{"compound": "Se4I4BrCl3", "space_group": "P1, no. 1", "method": "HSE06+D3(BJ)", "bulk modulus B [GPa]": 10}